{"compound": "bismuth indium oxide (BiInO3)", "space_group": "#33", "method": "DFT (r2SCAN)", "crystallographic density Dx [g/cm³]": 8.73, "energy relative to competing phases [meV atom⁻¹]": 29, "cohesion energy [eV atom⁻¹]": 4.18}